Simulation summary

Task: estimate the DFT-r2SCAN result for the (2 0 1) face of Ta3Al2Si4 [C2].
Answer: work function 4.37 eV

Task: estimate the r²SCAN+rVV10 result for C9H21CuIN3 [P-1].
Answer: energy of formation -0.16 eV/atom

Task: estimate the r²SCAN+rVV10 with HSE06 band edges result for Pm-3m NbO(100) on R-3m Ba2PCl(10-14) (remark: this method failed a lab check: a barrier's change between two metals on one substrate).
Answer: electron barrier 0.09 eV and hole barrier 1.72 eV

Q: What does r²SCAN+rVV10 give for non-crystalline Si-Al-Sr-Zr-O-N (cation ratio Si:Al:Sr:Zr = 31:23:23:23, N/(N+O) = 0.44) (remark: a learned potential made the glass)?
A: The density is 3.97 g/cm³.

Task: estimate the r²SCAN+rVV10 result for Ca2SbSe [C2/m].
Answer: wavelength (dip in reflectance) 510 nm and reflectance (dip in reflectance) 16 %

Q: What does r²SCAN+rVV10 with HSE06 band edges give for Fm-3m KCl(100) on Fm-3m SnTe(100), fit 2?
A: The valence offset (film less substrate) is -3.59 eV and the conduction offset (film less substrate) is 2.75 eV.

Q: What does r²SCAN+rVV10 give for K2Cu2CrTe4 [C2/m]?
A: The sizes of spin moments (with spin-orbit coupling, Cr) is 3.19 μB.

Task: estimate the r²SCAN+rVV10 result for KLi2PSe4 [I-42m].
Answer: hole mass (in the ab plane) 1.7 m_e and hole mass (along c) 1.4 m_e

Q: What does DFT-r2SCAN give for NiAuIn2 [Imm2]?
A: The mean Bader basin volume (Ni) is 13.7 Å³, the mean Bader basin volume (Au) is 23.0 Å³ and the mean Bader basin volume (In) is 19.0 Å³.

Task: estimate the DFT-r2SCAN result for lutetium gallium garnet (Lu3Ga5O12) [Ia-3d].
Answer: energy above hull 0.0 meV/atom, cohesive energy 5.85 eV/atom and density 7.85 g/cm³

Q: What does DFT-r2SCAN give for PtPb2 [I4/mcm]?
A: The lattice constant a is 7.020 Å and the lattice constant c is 5.807 Å.

Q: What does DFT-r2SCAN give for NiRh2Sn6 [P21/c]?
A: The electrons per atom (filled shells, Ni 3d) is 8.9, the band centre from the Fermi level (filled shells, Ni 3d) is -2.12 eV, the electrons per atom (filled shells, Rh 4d) is 8.5, the band centre from the Fermi level (filled shells, Rh 4d) is -2.58 eV, the electrons per atom (filled shells, Sn 5s) is 1.5 and the band centre from the Fermi level (filled shells, Sn 5s) is -7.31 eV.

Q: What does r²SCAN+U+rVV10 give for Co(NO3)2·2H2O [P21/c]?
A: The electron mass within layers is 7.8 m_e, the electron density of states mass is 7.9 m_e, the effective density of conduction states at 300 K is 5.6e+20 per cm³, the distance to the next conduction band of its spin is 0.20 eV, the hole mass is 12 m_e and the hole mass within layers is 9.3 m_e.

As measured, TlS (I4/mcm) has a = 7.79, c = 6.8 Å (TlSe type (B37), tetragonal, X-ray diffraction).
Task: estimate the DFT-r2SCAN result for tetragonal thallium monosulfide [I4/mcm].
Answer: lattice constant c 6.901 Å

Q: What does DFT-HSE06 give for MgMn2Se3 [Immm]?
A: The calculated band gap is 2.37 eV.

Q: What does r²SCAN+rVV10 give for CdGa2Se2S2 [C2]?
A: The energy of formation is -0.78 eV/atom.

Q: What does r²SCAN+rVV10 give for Sr3NbAs3O [Pnma]?
A: The hole mass (along c) is 0.75 m_e, the hole mass (along a) is 0.81 m_e and the hole mass (along b) is 3.4 m_e.

Q: What does DFT-HSE06 give for VNb2 [I4/mmm] (at the lattice parameters of VMo2)?
A: The lowest optical phonon at the zone centre (negative if imaginary) is 186.3 cm⁻¹.

Q: What does r²SCAN+rVV10 give for K8H3Br4Cl [R-3m]?
A: The field gradient Vzz (H) is -0.016 ×10²¹ V/m², the field gradient's asymmetry (H) is 0.38, the quadrupole coupling size (H) is 0.0011 MHz, the highest NQR line (H) is 0.0009 MHz, the field gradient Vzz (Cl) is -1.10 ×10²¹ V/m² and the field gradient's asymmetry (Cl) is 0.00.

Task: estimate the r²SCAN+U result for KAmW4O12 [P4/mmm].
Answer: sizes of spin moments (with spin-orbit coupling, Am) 5.94 μB

Q: What does DFT-r2SCAN give for Y4ScPd5 [P4/mmm]?
A: The colour CIELAB (L*) is 75, the colour CIELAB (a*) is 6, the colour CIELAB (b*) is 19 and the colour CIELAB (C*) is 20.

Q: What does PET-OMat-S+D3(BJ) (machine-learned potential) give for rhombohedral Sb [R-3m] (+4.5% shear strain between [11-20] and [0001])?
A: The energy relative to the unstrained cell is 5.981 meV/atom and the shear stress is 1.387 GPa.

Task: estimate the DFT-r2SCAN result for Ba6Rh2S [R-3].
Answer: electrons per atom (filled shells, Ba 5p) 6.0, band centre from the Fermi level (filled shells, Ba 5p) -14.15 eV, electrons per atom (filled shells, Rh 4d) 9.1, band centre from the Fermi level (filled shells, Rh 4d) -1.70 eV, electrons per atom (filled shells, S 3p) 5.5 and band centre from the Fermi level (filled shells, S 3p) -3.48 eV

Q: What does DFT-r2SCAN give for ScIrGa5 [P4/mmm]?
A: The energy of formation is -0.55 eV/atom.

Q: What does DFT-r2SCAN give for Ti2V3C4 [C2/m]?
A: The bulk modulus is 235 GPa.

Q: What does r²SCAN+rVV10 give for Ba6IrO2 [C2/m]?
A: The shear modulus is 6.4 GPa, the Young's modulus is 16.2 GPa, the Poisson ratio is 0.26, the density is 4.48 g/cm³, the hydrostatic bulk modulus is 9.1 GPa and the universal anisotropy index is 3.3.

Task: estimate the r²SCAN+rVV10 result for Ba4RhO2 [Cmcm].
Answer: unscreened plasma energy of free electrons 2.15 eV, least unscreened plasma energy over polarisations 0.93 eV, sunlight absorbed by an opaque piece 62 %, daylight through a 10 nm film 36 %, width of hyperbolic range 0.41 eV and mean interband ε2 from 800 to 2500 nm 5.3

Task: estimate the r²SCAN with HSE06 band edges result for H at an interstitial site (H_i) in LiPrO2 [P21/c] (in the growth environment that most promotes this defect).
Answer: formation energy with Fermi level at valence band top (charge +1) -1.62 eV and formation energy with Fermi level at valence band top (charge -1) 4.89 eV

Q: What does DFT-r2SCAN give for YPd2Al3 [P6/mmm]?
A: The shear modulus is 72 GPa and the Young's modulus is 181 GPa.

Q: What does DFT-r2SCAN give for a random alloy of Nb0.75Mo0.25 [Im-3m]?
A: The energy of formation is -0.05 eV/atom.

Q: What does r²SCAN+U give for FeGeSbO6 [P42nm]?
A: The field gradient Vzz (Sb) is -5.04 ×10²¹ V/m², the field gradient's asymmetry (Sb) is 0.07, the quadrupole coupling size (Sb) is 66.2 MHz and the highest NQR line (Sb) is 19.8 MHz.

Q: What does DFT-HSE06 give for barium pentafluoroaluminate (BaAlF5) [C2/c]?
A: The calculated band gap is 9.13 eV.